{"compound": "C9H14Cl2OTi", "space_group": "P2_1", "method": "r2SCAN+rVV10", "magnitude of the O quadrupole coupling constant [MHz]": 11.0, "position of the highest-frequency peak in the oxygen NQR spectrum [MHz]": 3.01}